GdIrH2 (P63/mmc) / r2SCAN / E_f -0.5 eV per atom